1. Ge2 La3 Pt4 in C2/m: r2SCAN cell volume (Z = 2) 412.0 Å³
2. ordered Ga0.5Al0.5P0.25Sb0.75 in Cm: PET-MAD-S 1.6 (machine-learned potential) cell volume 427.8 Å³, number of atoms in the cell 16
3. KTlTiO3 in Pbcm: r2SCAN cell volume (24 atoms) 394.3 Å³, volume per atom 16.43 Å³
4. HfO2 in P3221: PBEsol (remark: doubtful) cell volume (9 atoms) 218.4 Å³